| Compound | Space group | Case | Functional | Remark | Result |
|---|---|---|---|---|---|
| w-AlN | - | cerium substituting for aluminum | DD-RSH-CAM | - | PL FWHM (300 K, electron capture, initial charge +1) 0.68 eV |
| Ca4MgN6Si2 | Fddd | missing silicon atom | r²SCAN with HSE06 band edges | - | emission bandwidth at 300 K for hole capture by a center of charge -1 0.67 eV |
| BiO6SbSn | P312 | missing bismuth atom | r²SCAN with HSE06 band edges | - | PL FWHM (300 K, electron capture, initial charge -2) 0.68 eV |
| PRhSe | P213 | fluorine substituting for selenium | r²SCAN with HSE06 band edges | - | emission bandwidth at 300 K for hole capture by a center of charge 0 0.38 eV |
| orthorhombic BiSbSe3 | - | tin substituting for bismuth | r²SCAN+rVV10 with HSE06 band edges | further charges may be stable | PL FWHM (300 K, electron capture, initial charge 0) 0.26 eV |
| AlNO2Zn2 | Cmc21 | missing nitrogen atom | r²SCAN with HSE06 band edges | further charges may be stable | PL FWHM (300 K, electron capture, initial charge +3) 0.59 eV |
| ecandrewsite (O3TiZn) | - | chlorine substituting for oxygen | r²SCAN with HSE06 band edges | further charges may be stable | emission bandwidth at 300 K for hole capture by a center of charge 0 0.61 eV |
| Sr2Zr3O8 | C2/m | La on Sr's site | r²SCAN with HSE06 band edges | further charges may be stable | emission bandwidth at 300 K for hole capture by a center of charge 0 0.61 eV |
| AcO6TmW | P312 | missing oxygen atom | r²SCAN with HSE06 band edges | further charges may be stable | emission bandwidth at 300 K for hole capture by a center of charge +1 0.72 eV |
| AsBe2Ge2P3 | C2 | missing phosphorus atom, Wyckoff site 2b, x = 0, y = 0.78, z = 0.5 | r²SCAN with HSE06 band edges | - | PL FWHM (300 K, electron capture, initial charge +1) 0.23 eV |
| pyrope (Al2Mg3O12Si3) | - | manganese substituting for magnesium | r²SCAN with HSE06 band edges | Its formation energy is below zero at every Fermi level, so either the crystal takes up this defect in bulk, or a competing phase that would limit it isn't listed | PL FWHM (300 K, electron capture, initial charge +1) 0.85 eV |
| wadeite (K2O9Si3Zr) | - | barium substituting for potassium | r²SCAN with HSE06 band edges | further charges may be stable | emission bandwidth at 300 K for hole capture by a center of charge 0 0.79 eV |
| O3W | P21/c | ruthenium in an interstitial position | DD-RSH-CAM | - | emission bandwidth at 300 K for hole capture by a center of charge +3 0.73 eV |
| Al2Ge2O7 | C2/c | Sb on Ge's site | r²SCAN with HSE06 band edges | - | emission bandwidth at 300 K for hole capture by a center of charge 0 0.80 eV |
| 2H-S2W | P63/mmc | nitrogen in an interstitial position | DD-RSH-CAM | - | emission bandwidth at 300 K for hole capture by a center of charge -1 0.18 eV |
| Rb2YScTe4 | P2/m | Y vacancy | r²SCAN+rVV10 with HSE06 band edges | further charges may be stable | PL FWHM (300 K, electron capture, initial charge -2) 0.31 eV |